First-principles data

At the DFT (r2SCAN) level, hexagonal MnNiGe [P6₃/mmc] shows a unit cell volume (6 atoms) of 78.42 Å³. According to MACE-MPA-0 (machine-learned potential), HfMn4Al8 [I4/mmm] has a unit cell volume (Z = 2) of 374.0 Å³. According to PBE+U, La₂FeNiO₆ [P2₁/c] has a unit cell volume (Z = 2) of 243.6 Å³ and a volume per atom of 12.18 Å³. At the DFT (r2SCAN) level, PdSn [Pnma] shows a unit cell volume of 155.8 Å³, a number of atoms in the cell of 8 and a volume per atom of 19.48 Å³. At the r2SCAN+rVV10 level, Mo₃O₈Cl₂ [P1] shows a unit cell volume of 208.7 Å³ and a number of formula units Z of 1. According to PET-OMAD-S (machine-learned potential), MgZnO₂ [R3̄m] has a unit cell volume (hexagonal axes, 12 atoms) of 114.5 Å³ and a volume per atom of 9.539 Å³. According to PET-OMAD-S (machine-learned potential), rock-salt YSe [Fm-3m] has a unit cell volume of 184.2 Å³ and a number of formula units Z of 4. According to DFT (r2SCAN), Zr₄Zn₂O [Fd3̄m] has a unit cell volume (Z = 16) of 1922 Å³ and a volume per atom of 17.16 Å³. According to rVV10, β-divanadium pentoxide has a unit cell volume (14 atoms) of 163.1 Å³. According to DFT (r2SCAN), BaSrZrTiO₆ [Pmmm] has a unit cell volume of 134.3 Å³, a number of formula units Z of 1 and a volume per atom of 13.43 Å³. At the DFT (r2SCAN) level, CsRb₂K₃F₆ [C2/m] shows a unit cell volume of 511.4 Å³ and a number of formula units Z of 2. According to PET-MAD-S 1.6 (machine-learned potential), YB₂C₂ [P4/mbm] has a unit cell volume (10 atoms) of 103.9 Å³. According to r2SCAN+U, Mg(VO)2(PO4)2 [C2/m] has a unit cell volume (Z = 2) of 350.7 Å³ and a volume per atom of 11.69 Å³. At the RPBE level, MgHgSe2 [P-4m2] shows a unit cell volume of 119.3 Å³, a number of atoms in the cell of 4 and a volume per atom of 29.83 Å³. According to PET-OMat-S (machine-learned potential), HfTaO4 [P-421m] has a unit cell volume (12 atoms) of 148.5 Å³ and a volume per atom of 12.37 Å³. At the r2SCAN+rVV10 level, Rb₃ScNp₂S₆ [C2/m] shows a unit cell volume of 649.4 Å³ and a number of formula units Z of 2.